DFT results

DFT-PBEsol run on BeMg₂SeTe₂ (Imm2, No. 44) finished: unit cell volume (Z = 2) = 322.6 Å³
DFT-PBEsol run on Pd3MnS4 (P42/m) finished: unit cell volume (16 atoms) = 271.3 Å³
DFT-r2SCAN run on La₃ScO₆ (Ia3̄, No. 206) finished: unit cell volume = 1329 Å³, number of atoms in the cell = 80
DFT-r2SCAN run on ZnCrTe₂ (I4̄2d, No. 122) finished: unit cell volume (Z = 4) = 472.2 Å³, volume per atom = 29.51 Å³
DFT-PBEsol run on Sc₃RhGaAl₂SnGe (Ima2, No. 46) finished: unit cell volume = 646.3 Å³, number of atoms in the cell = 36
DFT-r2SCAN run on La2RhPdGe4 (Amm2) finished: unit cell volume (Z = 2) = 334.3 Å³
DFT-PBEsol run on BaSr₂MgTe₄ (Imma, No. 74) finished: unit cell volume (32 atoms) = 1129 Å³
r2SCAN+rVV10 run on VSn₃Se₅Te₃ (P3m1, No. 156) finished: unit cell volume = 327.3 Å³, number of formula units Z = 1
r2SCAN+U run on Ca3Mn2AmO8 (P4mm) finished: unit cell volume = 169.4 Å³, number of formula units Z = 1, volume per atom = 12.10 Å³
DFT-PBEsol run on Ga2Al2P3As (Pmm2) finished: unit cell volume = 167.2 Å³, number of formula units Z = 1
DFT-PBEsol run on Th3P4-type La₃Te₄ finished: unit cell volume (Z = 4) = 864.9 Å³
DFT-r2SCAN run on Mg₁₅PdHf₁₆N₃₂ (I4̄m2, No. 119) finished: unit cell volume = 1436 Å³, number of formula units Z = 2
N12 run on CaCu₂Pd₂Zn₂ (Imm2, No. 44) finished: unit cell volume (Z = 2) = 216.5 Å³
MACE-MPA-0 (machine-learned potential) run on CsRu₂O₆ (Fd3̄m, No. 227) finished: unit cell volume = 1096 Å³, number of atoms in the cell = 72
MACE-MPA-0 (machine-learned potential) run on Na₂HOCl (P2₁/m, No. 11) finished: unit cell volume (Z = 2) = 158.9 Å³
DFT-PBEsol run on Cu₂₁SiGe₂ (Immm, No. 71) finished: unit cell volume (48 atoms) = 557.8 Å³
DFT-r2SCAN run on Y2TcO5 (I4/m) finished: unit cell volume (Z = 4) = 414.4 Å³
DFT-PBEsol run on Mn2FeNi3 (Pmmm) finished: unit cell volume (6 atoms) = 63.33 Å³
MACE-MPA-0 (machine-learned potential) run on Ti₂Mo₂CN (I4̄m2, No. 119) finished: unit cell volume (12 atoms) = 156.8 Å³, volume per atom = 13.06 Å³
r2SCAN+rVV10 run on LiAlO2 (P41212) finished: unit cell volume = 165.0 Å³, number of formula units Z = 4
r2SCAN+rVV10 run on HfH₂S (P3̄m1, No. 164) finished: unit cell volume = 95.60 Å³, number of atoms in the cell = 8
PET-OMAD-S (machine-learned potential) run on Ir₇Hg (Fm3̄m, No. 225) finished: unit cell volume (Z = 4) = 469.3 Å³
r2SCAN+rVV10 run on Cu₂Mg₃(AsO₄)₃ (C2/c, No. 15) finished: unit cell volume (80 atoms) = 939.2 Å³
DFT-r2SCAN run on SiGeP₂O (P2₁, No. 4) finished: unit cell volume (10 atoms) = 191.7 Å³
DFT-r2SCAN run on nickel monosulfide (Fm3̄m, No. 225) finished: unit cell volume = 112.3 Å³, number of formula units Z = 4, volume per atom = 14.04 Å³
r2SCAN+rVV10 run on CuMg2AlSe4 (I-4) finished: unit cell volume (16 atoms) = 377.9 Å³
DFT-HSE06 run on LiNbO3-type ZnPbO₃ finished: unit cell volume (hexagonal axes, 30 atoms) = 364.6 Å³
MACE-MPA-0 (machine-learned potential) run on LaGa2Al2 (Fmmm) finished: unit cell volume = 405.6 Å³, number of formula units Z = 4
DFT-PBEsol run on ZrTiLi2 (Imma) finished: unit cell volume = 312.9 Å³, number of formula units Z = 4
PET-OMat-S (machine-learned potential) run on Hf₂Zr₄CB₅ (P3m1, No. 156) finished: unit cell volume (Z = 1) = 170.8 Å³, volume per atom = 14.23 Å³
r2SCAN+rVV10 run on K₃Na₂InBr₆ (C2/m, No. 12) finished: unit cell volume = 767.0 Å³, number of formula units Z = 2
MACE-MPA-0 (machine-learned potential) run on TlNaI₂ (P4/mmm, No. 123) finished: unit cell volume (4 atoms) = 146.9 Å³